{"compound": "TiGaAl", "space_group": "P-6m2", "method": "r2SCAN", "unit cell volume (3 atoms) [Å³]": 46.85}
{"compound": "La2Sn3Bi3", "space_group": "Pmmm", "method": "r2SCAN+rVV10", "unit cell volume (8 atoms) [Å³]": 233.3}
{"compound": "Lu2Y2AgAu3", "space_group": "P-4m2", "method": "r2SCAN", "unit cell volume (8 atoms) [Å³]": 179.0, "volume per atom [Å³]": 22.38}
{"compound": "Pt4In3Sn", "space_group": "I4/mmm", "method": "r2SCAN", "volume of the unit cell [Å³]": 286.6, "number of formula units Z": 2}
{"compound": "Nd2(SO4)3", "space_group": "C2/c", "method": "HSE06", "conventional cell volume [Å³]": 965.6, "number of formula units Z": 4}
{"compound": "cubic Laves phase PuPt2", "method": "HSE12", "cell volume (24 atoms) [Å³]": 451.5}
{"compound": "Ac2ScGaO6", "space_group": "Fm-3m", "method": "r2SCAN", "conventional cell volume (40 atoms) [Å³]": 518.4}
{"compound": "HfV2N3", "space_group": "P2_1/m", "method": "MACE-MPA-0 (machine-learned potential)", "volume of the conventional unit cell [Å³]": 118.3, "number of formula units Z": 2, "volume per atom [Å³]": 9.859}